First-principles data

Task: estimate the r2SCAN+rVV10 result for triclinic FeC6H2O4N2·2H2O [P-1, #2].
Answer: maximum phonon frequency 3529 1/cm, frequency of the uppermost LO branch as q → 0 3529 1/cm, first moment of the normalized phonon density of states 951 1/cm, Debye characteristic temperature from the first moment of the phonon spectrum 1825 K, largest phonon band gap 1459 1/cm and energy of zero-point lattice vibrations 176.9 meV/atom

Q: What does r2SCAN + SOC give for cubic La12Co6Te [Im-3, #204]?
A: The magnetic anisotropy constant K is 0.10 MJ/m³ and the MAE is 0.058 meV per magnetic atom.

Task: estimate the r²SCAN result for Sr2(NO3)(OH)3 [P-62m].
Answer: static relative permittivity 8.1

Q: What does r²SCAN give for orthorhombic Cu2AgAl [Pmmn, #59]?
A: The spectral extent of optical hyperbolicity is 0.00 eV and the average interband ε₂ between 800 and 2500 nm is 22.